Simulation summary

When Y2OS2 (P2_1/c, no. 14) is calculated with DFT (PBEsol), the volume of the conventional unit cell (Z = 4) is 374.1 Å³. We ran r2SCAN+rVV10 on KPd2In3 (P6/mmm, no. 191) and found that its volume of the conventional unit cell is 147.1 Å³ and its number of formula units Z is 1. We ran DFT (r2SCAN) on SrZnAs2 (Pnma, no. 62) and found that its volume of the conventional unit cell (Z = 4) is 370.2 Å³ and its volume per atom is 23.14 Å³. When ScMg2Si2 (P4/mbm) is calculated with DFT (PBE), the volume of the conventional unit cell (10 atoms) is 196.7 Å³. We ran DFT (r2SCAN) on Tb2Er2Fe2NiCuC4 (P-4m2) and found that its volume of the conventional unit cell (Z = 2) is 367.9 Å³. When cubic perovskite CaMoO3 is calculated with PET-OMAD-S (machine-learned potential), the volume of the conventional unit cell (5 atoms) is 60.01 Å³. When NaLiThTeO6 (P21) is calculated with DFT (r2SCAN), the volume of the conventional unit cell (Z = 2) is 246.8 Å³. We ran r2SCAN+rVV10 on MnCoIrSi (F-43m) and found that its volume of the conventional unit cell is 196.3 Å³, its number of formula units Z is 4 and its volume per atom is 12.27 Å³. We ran DFT (r2SCAN) on KNaLiAs (R3m) and found that its volume of the conventional unit cell (hexagonal axes, 12 atoms) is 337.2 Å³. We ran DFT (r2SCAN) on CaMn2GaSiTe6 (P31c) and found that its volume of the conventional unit cell (Z = 2) is 631.0 Å³. When Al3Ga5Te2Se3S3 (P3m1) is calculated with PBE+D3(BJ), the volume of the conventional unit cell (16 atoms) is 393.6 Å³. When scheelite-type LuAsO4 is calculated with DFT (r2SCAN), the volume of the conventional unit cell is 268.8 Å³ and the number of formula units Z is 4. We ran DFT (r2SCAN) on MoZn2Cu (I4/mmm, no. 139) and found that its volume of the conventional unit cell is 110.8 Å³, its number of formula units Z is 2 and its volume per atom is 13.85 Å³. When Au2CuIn (P3m1, no. 156) is calculated with PET-MAD-S 1.6 (machine-learned potential), the volume of the conventional unit cell (Z = 3) is 214.7 Å³. We ran DFT (PBE) on WZ InP and found that its volume of the conventional unit cell is 105.9 Å³ and its number of formula units Z is 2. When NbTiCSi (P4/mmm) is calculated with PET-MAD-S 1.6 (machine-learned potential), the volume of the conventional unit cell (4 atoms) is 54.42 Å³.